r2SCAN with HSE06 band edges run on BaGa2Ge2O8 (space group P2_1/c), Ba-site vacancy finished: free-to-bound emission linewidth at 300 K (electron capture in charge state -1) = 0.71 eV
WC run on Hf2GaSb3 (space group P-4m2), at p = 4.5 GPa finished: density of states N(E) averaged over approximately E_F ± 0.2 eV = 0.350 states/eV per atom
DFT (r2SCAN) run on LaZrNi10 (space group Pmmm) finished: C11 = 316 GPa, C12 = 109 GPa, C13 = 99.8 GPa, C22 = 261 GPa, C23 = 131 GPa, C33 = 254 GPa
r2SCAN+U+rVV10 run on Co2PuBr8 (space group C2/m) finished: absolute local spin moment on Co including SOC = 2.55 μB, absolute local spin moment on Pu including SOC = 3.86 μB
DFT (r2SCAN) run on CaCuF4 (space group I4/mcm), neutral F vacancy, F-rich finished: formation energy = 4.36 eV
DFT (r2SCAN) run on Y3Ga5ZrO14 (space group P321) finished: average electronic contribution to the dielectric constant = 3.80
r2SCAN+rVV10 run on TlCuRhBr6 (space group C2) finished: shortest Cu–Br bond length = 2.43 Å, shortest Rh–Br bond length = 2.47 Å, shortest Tl–Br bond length = 3.17 Å
HSE06+SOC run on monoclinic double perovskite Sr2CaMoO6, holes (remark: The holes are so heavy that they may hop rather than move in bands, which the calculation assumes) finished: Seebeck coefficient α for a doping density of 1e+18/cm³ at 300 K = 818 μV K⁻¹, Seebeck coefficient α for a doping density of 1e+19/cm³ at 300 K = 620 μV K⁻¹, Seebeck coefficient α for a doping density of 1e+20/cm³ at 300 K = 422 μV K⁻¹, Seebeck coefficient α for a doping density of 1e+21/cm³ at 300 K = 223 μV K⁻¹